DFT results

We ran r2SCAN on Ni$_{2}$PdSb in Pmmn and found that its mean net atomic charge of Ni from Bader analysis is 0.02 e, its mean net atomic charge of Pd from Bader analysis is -0.38 e and its mean net atomic charge of Sb from Bader analysis is 0.34 e.
When interstitial O in Sc2Mo3O12 in Pbcn (in the growth that favours it most) is calculated with r2SCAN with HSE06 band edges, the defect formation energy ΔH$_{D}$,q (q = 0, E$_{F}$ = E$_{V}$) is 2.40 eV, the defect formation energy ΔH$_{D}$,q (q = -1, E$_{F}$ = E$_{V}$) is 5.68 eV and the defect formation energy ΔH$_{D}$,q (q = -2, E$_{F}$ = E$_{V}$) is 8.83 eV.
When BaSr$_{3}$Hg$_{4}$In$_{4}$ in Pm is calculated with PBEsol, the DOS near E$_{F}$ (about ±0.4 eV) is 0.493 states/eV per atom, the G$_{VRH}$ is 22.91 GPa, the aggregate Young's modulus Y (VRH) is 57.98 GPa, the Poisson's ratio from the Hill-averaged bulk and shear moduli is 0.266, the polycrystalline longitudinal sound velocity is 2.984 km s⁻¹ and the S-wave velocity of the polycrystalline material is 1.686 km s⁻¹.
We ran r2SCAN on Fe3Ge4 in C2/m and found that its elastic tensor component C$_{11}$ is 218 GPa, its elastic tensor component C$_{12}$ is 51.3 GPa, its elastic tensor component C$_{13}$ is 55.8 GPa, its elastic tensor component C$_{22}$ is 156 GPa, its elastic tensor component C$_{23}$ is 95.4 GPa and its elastic tensor component C$_{33}$ is 201 GPa.
We ran r2SCAN on a neutral missing vanadium atom in V$_{2}$WO$_{8}$ in Cm (lattice site 2a (0.38 0 0.21), μ_V at the V-rich limit) and found that its E$_{form}$ is 11.1 eV.
We ran r2SCAN on SrAgAu$_{10}$ in Pmmm and found that its Sr 4d contribution to N(E$_{F}$) in states per eV per Sr atom is 0.27, its Ag 4d contribution to N(E$_{F}$) in states per eV per Ag atom is 0.013 and its Au 5d contribution to N(E$_{F}$) in states per eV per Au atom is 0.070.
When ordered Hf$_{0.75}$Ti$_{0.25}$O$_{2}$ in I-42m is calculated with r2SCAN, the powder d$_{eff}$ is 1.21 pm/V, the maximum second-order NLO coefficient d for co-polarized fundamental and SH waves is 1.66 pm/V and the nonlinear optical Miller delta δ$_{M}$ is 0.019 pm/V.
When SrRbCl₃ in Pnma is calculated with r2SCAN+rVV10, the CBM effective mass is 0.43 mₑ.
We ran r2SCAN with HSE06 band edges on Co3Sr on amorphous HfSiO4 (remark: a learned potential made the glass; doubtful) and found that its Φ$_{Bp}$ is 5.09 eV.
When Fe2CoPd in P-6m2 is calculated with MACE-MPA-0 (machine-learned potential), the second-order elastic constant C$_{44}$ is 29.79 GPa, the Poisson's ratio from the Hill-averaged bulk and shear moduli is 0.373, the polycrystalline longitudinal sound velocity is 4.868 km s⁻¹, the S-wave velocity of the polycrystalline material is 2.189 km s⁻¹ and the Debye temperature from elastic constants is 313.0 K.
We ran r2SCAN+rVV10 on Rb$_{2}$CrNpSe$_{4}$ in P2/m and found that its saturation magnetic polarisation J$_{s}$ is 0.36 T and its P(E$_{F}$) is 100 %.
We ran r2SCAN on CaPtAuIn$_{2}$ in P4/nmm and found that its Ca 3d contribution to N(E$_{F}$) in states per eV per Ca atom is 0.42, its Pt 5d contribution to N(E$_{F}$) in states per eV per Pt atom is 0.28, its Au 5d contribution to N(E$_{F}$) in states per eV per Au atom is 0.088, its In 5s contribution to N(E$_{F}$) in states per eV per In atom is 0.062 and its In 5p contribution to N(E$_{F}$) in states per eV per In atom is 0.60.
We ran r2SCAN on NaSr$_{3}$OsO$_{6}$ in R-3c and found that its electron mass m* in the basal (ab) plane is 5.2 mₑ and its electron mass parallel to the c-axis is 5.4 mₑ.
We ran vdW-DF-cx on Cu$_{2}$Ag in I4/mmm and found that its E$_{f}$ is 0.1 eV per atom.
We ran HSE06 on KTlPo$_{2}$ in I4/mcm and found that its theoretical E$_{g}$ (with SOC) is 0.00 eV.
We ran r2SCAN+U on YMnO3 in P21/c and found that its electron DOS effective mass is 2.4 mₑ, its effective density of states in the conduction band at 300 K is 9.3e+19 cm⁻³, its energy offset of the next same-spin conduction band is 0.06 eV, its hole effective mass m$_{h}$* is 2.8 mₑ, its m$_{dh}$* is 2.8 mₑ and its effective density of states for holes at T = 300 K is 1.2e+20 cm⁻³.
When a substitutional Cr impurity at the Cu site in stannite Cu$_{2}$HgSiTe$_{4}$ in I-42m is calculated with r2SCAN+rVV10 with HSE06 band edges (remark: further charges may be stable), the no. of unpaired electrons for defect charge +1 is 4 and the no. of unpaired electrons for defect charge 0 is 5.
We ran r2SCAN on CuSi2P3 in Imm2 (at 600 K) and found that its κ$_{lat}$ is 13 W/m-K, its lattice thermal conductivity without isotope scattering is 13 W/m-K, its κ$_{L}$ at 100 nm grain size is 6.0 W/m-K, its lattice contribution to the thermal diffusivity is 5.9 mm²/s, its volumetric heat capacity at constant volume is 2.20 MJ/(m³ K) and its anharmonic phonon line width in % of frequency (heat-capacity-weighted average) is 1.5.
We ran r2SCAN+rVV10 on Sn(SCN)F in Pnma and found that its number of 2p electrons per nitrogen atom in filled states is 3.7, its occupied N 2p band center relative to the valence band maximum is -4.29 eV, its number of 3p electrons per sulfur atom in filled states is 4.2, its occupied S 3p band center relative to the valence band maximum is -2.72 eV, its number of 2p electrons per fluorine atom in filled states is 5.6 and its occupied F 2p band center relative to the valence band maximum is -5.06 eV.
When Ba$_{2}$HfTiO$_{6}$ in P4mm (for T = 600 K) is calculated with r2SCAN, the upper cut-off frequency enclosing 50% of the integrated spectral thermal conductivity κ(ω) is 77 cm⁻¹ and the upper cut-off frequency enclosing 90% of the integrated spectral thermal conductivity κ(ω) is 313 cm⁻¹.
We ran r2SCAN on AgPdTe$_{2}$ in Pmma and found that its EFG tensor eigenvalue V$_{zz}$ for Ag is 1.68 ×10²¹ V/m², its η$_{Q}$(Ag) is 0.51, its EFG tensor eigenvalue V$_{zz}$ for Pd is -2.58 ×10²¹ V/m², its η$_{Q}$(Pd) is 0.60, its size of the Pd NMR quadrupolar coupling C$_{Q}$ is 41.3 MHz and its highest zero-field quadrupole resonance frequency of the Pd nuclei is 11.7 MHz.
We ran r2SCAN+rVV10 with HSE06 band edges on Sb vacancy in SbSiTe3 in R-3 (remark: From another starting structure this defect rearranged the whole cell, so a lower form exists, its energies are upper limits, and its levels may be wrong) and found that its charge-state transition level (0/-) referenced to the VBM is 0.01 eV, its charge-state transition level (0/-) under the CBM is 0.91 eV, its charge-state transition level (-/2-) referenced to the VBM is 0.05 eV, its charge-state transition level (-/2-) under the CBM is 0.87 eV, its charge-state transition level (2-/3-) referenced to the VBM is 0.11 eV and its charge-state transition level (2-/3-) under the CBM is 0.81 eV.
When bismuth arsenide (BiAs) in R3m is calculated with r2SCAN+rVV10, the reflectance at a wavelength of 450 nm is 77 %, the reflectance at a wavelength of 550 nm is 72 %, the reflectance at a wavelength of 633 nm is 68 % and the reflectance at a wavelength of 650 nm is 67 %.
We ran r2SCAN+rVV10 on P-3m1 MgBr2(0001) on P42/mnm SnO2(110), fit 3 and found that its work of separation W$_{sep}$ is 0.254 J m-2, its shortest interatomic distance across the interface is 3.11 Å and its interface dipole Δ is -0.115 eV.